DFT results

Formula & Symmetry & Case & Theory & Remark & Result \\
\hline
(010) Pd$_{6}$AgZn$_{2}$ surface & Fmmm & 10.9 Å thick film & PBEsol & - & surface formation energy 1.8 J/m2 \\
PdBi$_{2}$ & Fm-3m & - & r²SCAN+rVV10 & - & real part of the dielectric function at 633 nm -7.6; ε$_{2}$ at 633 nm 22 \\
cubic antiperovskite Mg$_{3}$SbN & - & carriers: holes & PBEsol, with the gap widened to HSE06's & - & ε$_{∞}$ (scissor-corrected to the HSE06 gap) 11.3; static permittivity ε$_{s}$ (HSE06-corrected band gap) 27.9 \\
Au$_{2}$AgSn & Fm-3m & 119Sn Mössbauer spectroscopy & r2SCAN & - & Sn isomer shift relative to CaSnO$_{3}$ or SnO$_{2}$ 2.54 mm/s; quadrupolar splitting for Sn 0.00 mm/s \\
Nd$_{2}$Br$_{5}$ & P2$_{1}$/m & - & HSE06 & 4f moments left out & max. abs. magnetic moment per Nd atom (within atomic spheres) 0.18 μB \\
Ag$_{3}$TaSe$_{4}$ & P-43m & - & r²SCAN+rVV10 & - & conduction-band effective mass 1.10 m_0 \\
BaAg2MgV2O8 & P-3 & Mg vacancy, in equilibrium with the phases into which the crystal would decompose & r²SCAN with HSE06 band edges & - & defect formation energy at the valence band maximum (q = -2) 5.43 eV \\
Gd$_{2}$Ni$_{2}$O$_{7}$ & Fd-3m & - & r2SCAN & - & V/N 11 Å^3/atom \\
BiScIn$_{2}$O$_{6}$ & R3 & - & HSE06 & - & clamped-ion dielectric permittivity ε(∞) 4.74; real part of the refractive index 2.18; Δn 0.064; reflectance R (hν < E$_{g}$) 0.137; high-frequency polarizability α$_{∞}$ 17.6 Å³ per formula unit \\
α-Mg$_{2}$GeO$_{4}$ & - & Al$_{Ge}$ & r²SCAN with HSE06 band edges & further charges may be stable & emission FWHM at 300 K for electron capture in charge state 0 0.75 eV \\
Bi$_{6}$ZnO$_{7}$(PO$_{4}$)$_{2}$ & C2 & - & r²SCAN shifted to the HSE06 gap + SOC & - & E$_{onset}$ (direct absorption, α = 1/μm) 3.92 eV; theoretical offset of the absorption onset above the band gap 0.26 eV; E$_{onset}$ (direct absorption, α = 10/μm) 4.45 eV; coefficient of direct absorption for 589 nm light 0.00 per μm; limiting efficiency of a 0.5-micrometre-thick solar cell based on the direct absorption spectrum 0.3 % \\
BaMg2Ag4Zn & R-3m & - & r2SCAN & - & incompressibility 47 GPa \\
Bi$_{2}$Te & P-3m1 & - & HSE06, intrinsic part, bands filled at 300 K & - & σ$_{SH}$ (HSE06) 606 ħ/e S/cm; SHC for spin along the spin-current direction (HSE06) 300 ħ/e S/cm \\
Mg$_{5}$ZrRh$_{6}$ & Cmmm & - & r2SCAN & - & ⟨V$_{Bader}$⟩(Mg) 5.2 Å^3; ⟨V$_{Bader}$⟩(Zr) 12.5 Å^3; ⟨V$_{Bader}$⟩(Rh) 24.0 Å^3 \\
MoReS$_{3}$Se & P3m1 & at 6 gigapascals & r2SCAN & - & magnetic moment 0.1 μ_B/atom \\
ScFe3Ge2 & P6/mmm & - & r2SCAN & - & absorption cross section per unit volume of a small sphere in water from 400 to 700 nm 15 μm²/μm³; absorption cross section per unit volume of a small sphere in water from 700 to 1350 nm 4.6 μm²/μm³ \\